BEEF-vdW run on MgIr2Si (Fm-3m, no. 225) finished: volume of the unit cell = 220.8 Å³, number of formula units Z = 4, volume per atom = 13.80 Å³
r²SCAN run on Be4IBrF6 (C2) finished: volume of the unit cell (24 atoms) = 413.5 Å³, volume per atom = 17.23 Å³
vdW-DF-C09 run on AuO2F6 (P-1, no. 2) finished: volume of the unit cell (Z = 1) = 112.7 Å³
PET-OMAD-S (machine-learned potential) run on Mg4Au3Ga (R-3m, no. 166) finished: volume of the unit cell (hexagonal axes, 24 atoms) = 419.0 Å³
r2SCAN+U run on AlMoO3 (P21/m, no. 11) finished: volume of the unit cell (10 atoms) = 119.2 Å³
PBEsol run on SrLiZn2Ga (Imm2, no. 44) finished: volume of the unit cell = 205.3 Å³, number of atoms in the cell = 10
PBEsol run on NaLiY2O4 (C2, no. 5) finished: volume of the unit cell = 207.5 Å³, number of formula units Z = 2, volume per atom = 12.97 Å³
r2SCAN+rVV10 run on K2Se2 (Cmce) finished: volume of the unit cell = 524.0 Å³, number of formula units Z = 4